Calculated properties

Calculations on NiZnSb2O5 (space group P-1, triclinic) with r2SCAN+U+rVV10 yield a volume of the conventional unit cell of 1066 Å³ and a number of atoms in the cell of 72.
Calculations on Pt3CaSrO8 (space group R3m, rhombohedral) with PET-OMAD-S (machine-learned potential) yield a volume of the conventional unit cell (hexagonal axes, 39 atoms) of 529.5 Å³ and a volume per atom of 13.58 Å³.
With rev-vdW-DF2, we obtain for magnesium diiodide (space group R-3m, rhombohedral) a volume of the conventional unit cell (hexagonal axes) of 308.4 Å³ and a number of formula units Z of 3.
Calculations on Pb5SnSiC (space group I-4, tetragonal) with hybrid DFT (HSE06) yield a volume of the conventional unit cell (16 atoms) of 492.4 Å³.
With DFT-PBEsol, we obtain for Zn2Fe (space group Cmcm, orthorhombic) a volume of the conventional unit cell (12 atoms) of 151.3 Å³.
With DFT (r2SCAN), we obtain for SnHf5C3S (space group R3m, rhombohedral) a volume of the conventional unit cell (hexagonal axes, 30 atoms) of 461.7 Å³ and a volume per atom of 15.39 Å³.
With hybrid DFT (HSE06), we obtain for In4NP3 (space group P3m1, trigonal) a volume of the conventional unit cell of 183.8 Å³ and a number of atoms in the cell of 8.
Calculations on Re3FeTi4 (space group Im-3m, cubic) with DFT-PBEsol yield a volume of the conventional unit cell of 227.1 Å³ and a number of formula units Z of 2.
With DFT-PBEsol, we obtain for Mg4AsSe2Cl (space group I4/mmm) a volume of the conventional unit cell (Z = 2) of 325.6 Å³.
Calculations on CsMnPuCl6 (space group P312) with r2SCAN+U yield a volume of the conventional unit cell of 320.1 Å³ and a number of atoms in the cell of 9.
With PBE+D3(BJ), we obtain for Sb4As3I3 (space group C2/m) a volume of the conventional unit cell of 592.4 Å³, a number of formula units Z of 2 and a volume per atom of 29.62 Å³.
With PET-OMat-S (machine-learned potential), we obtain for GaRu8 (space group I4/mmm, tetragonal) a volume of the conventional unit cell (Z = 2) of 251.1 Å³.
With MACE-MPA-0 (machine-learned potential), we obtain for VTiN2 (space group P-3m1) a volume of the conventional unit cell (4 atoms) of 37.17 Å³.
With r2SCAN+rVV10, we obtain for MoGd2O6 (space group Ccce, orthorhombic) a volume of the conventional unit cell of 474.5 Å³, a number of atoms in the cell of 36 and a volume per atom of 13.18 Å³.
Calculations on Ca2Ag2CoO2S2 (space group I4/mmm) with DFT-PBEsol yield a volume of the conventional unit cell of 270.9 Å³, a number of formula units Z of 2 and a volume per atom of 15.05 Å³.
With DFT (r2SCAN), we obtain for Co4V4Ge5 (space group P-43m, cubic) a volume of the conventional unit cell (13 atoms) of 178.8 Å³.
Calculations on PbSnZnBeP4 (space group I-4, tetragonal) with PET-OMat-S (machine-learned potential) yield a volume of the conventional unit cell of 355.0 Å³, a number of atoms in the cell of 16 and a volume per atom of 22.19 Å³.
Calculations on InSb2O4Br (space group P4/mmm, tetragonal) with DFT (LDA) yield a volume of the conventional unit cell (8 atoms) of 119.4 Å³ and a volume per atom of 14.93 Å³.
Calculations on SrCa3P2 (space group R-3m) with r2SCAN+D3(BJ) yield a volume of the conventional unit cell (hexagonal axes) of 1298 Å³, a number of formula units Z of 6 and a volume per atom of 36.05 Å³.
With PBE+D3(BJ), we obtain for ordered WS0.5Se1.5 (space group P-3m1, trigonal) a volume of the conventional unit cell (12 atoms) of 230.6 Å³.
With DFT (r2SCAN), we obtain for PbNb6Te (space group Cmcm, orthorhombic) a volume of the conventional unit cell (Z = 4) of 706.6 Å³.
Calculations on In3Y2N5 (space group R-3m, rhombohedral) with PET-OMat-S+D3(BJ) (machine-learned potential) yield a volume of the conventional unit cell (hexagonal axes) of 401.0 Å³ and a number of atoms in the cell of 30.
With DFT (r2SCAN), we obtain for PdK2O2 (space group Cmc2_1, orthorhombic) a volume of the conventional unit cell (20 atoms) of 330.1 Å³ and a volume per atom of 16.51 Å³.
Calculations on Mn3PtNi8 (space group C2/m) with DFT-PBEsol yield a volume of the conventional unit cell of 269.9 Å³ and a number of atoms in the cell of 24.